First-principles data

compound; symmetry; system; functional; result
Ca6PtAg; Amm2; -; hybrid DFT (HSE06); lowest zone-centre optic mode frequency (negative when imaginary) 53.09 cm-1
La2Pt2Al; Immm; on the lattice of La2Ni2Al; DFT-PBEsol; lowest zone-centre optic mode frequency (negative when imaginary) 80.48 cm-1
AgSn2; I4/mcm; -; DFT-PBEsol; lowest zone-centre optic mode frequency (negative when imaginary) 33.83 cm-1
Bi4SeTe5; R-3m; +1.6% uniaxial strain along [1-100], other dimensions held; r2SCAN+rVV10; lowest zone-centre optic mode frequency (negative when imaginary) 13.36 cm-1
InAl3N2As2; P3m1; on the lattice of GaAl3N2As2; PET-OMAD-S (machine-learned potential); lowest zone-centre optic mode frequency (negative when imaginary) 34.57 cm-1
MoW2N6; C222; at 1 GPa; DFT (r2SCAN); lowest zone-centre optic mode frequency (negative when imaginary) -32.61 cm-1
Al4N2AsSb; Pmm2; -; hybrid DFT (HSE06); lowest zone-centre optic mode frequency (negative when imaginary) 69.32 cm-1
CoSi; Pnma; -1.2% biaxial strain in the (001) plane; DFT-PBEsol; lowest zone-centre optic mode frequency (negative when imaginary) 140.7 cm-1
AuPt2Zn; I-4m2; -3% biaxial strain in the (001) plane; MACE-MPA-0 (machine-learned potential); lowest zone-centre optic mode frequency (negative when imaginary) 63.99 cm-1
SrSi2; P-3m1; -; DFT-PBEsol; "lowest zone-centre optic mode frequency (negative when imaginary) 157.5 cm-1; e-ph resistivity at 300 K (I ∥ ab) 19.06 μΩ·cm; phonon-limited electrical resistivity ρc at 300 K 33.77 μΩ·cm; λe-ph 0.247; electron mean free path λ (300 K) 13.60 nm"
Mg3Er; Fm-3m; -; SevenNet-0 (machine-learned potential); lowest zone-centre optic mode frequency (negative when imaginary) 125.5 cm-1
Sr2IrH5; I4mm; -; MACE-MPA-0 (machine-learned potential); lowest zone-centre optic mode frequency (negative when imaginary) 100.1 cm-1